- Ca4As2S (I-42d): r2SCAN (remark: signs depend on the cell's orientation) piezoelectric stress coefficient (e14) 0.19 C/m², piezoelectric stress coefficient (e36) 0.61 C/m²
- FeV2Se4 (Cm): r2SCAN+U and HSE06 (remark: signs depend on the cell's orientation) piezoelectric stress coefficient (e21) -0.01 C/m², piezoelectric stress coefficient (e22) -0.15 C/m², piezoelectric stress coefficient (e23) 0.03 C/m², piezoelectric stress coefficient (e24) 0.13 C/m², piezoelectric stress coefficient (e25) 0.05 C/m², piezoelectric stress coefficient (e26) 0.01 C/m²
- MgInAlF6 (P312): r2SCAN (remark: signs depend on the cell's orientation) piezoelectric stress coefficient (e14) -0.01 C/m², piezoelectric stress coefficient (e22) -0.23 C/m²
- SrYCoO4 (I4mm): r2SCAN+U (remark: signs depend on the cell's orientation) piezoelectric stress coefficient (e15) 0.59 C/m², piezoelectric stress coefficient (e31) 0.31 C/m², piezoelectric stress coefficient (e33) -0.61 C/m²